compound & space group & functional & B$_0$ [GPa] \\
\hline
WFeP & Pnma & r2SCAN meta-GGA & 309 \\
AgMg2AlSe4 & Pmn21 & r2SCAN+rVV10 & 55 \\